{"compound": "NiAs-type scandium monotelluride", "space_group": "P63/mmc", "method": "SCAN", "remark": "doubtful", "mean Fermi speed [10⁵ m/s]": 3.020}
{"compound": "PtAg3", "space_group": "Pm-3m", "method": "OFR2", "mean Fermi speed [10⁵ m/s]": 8.710}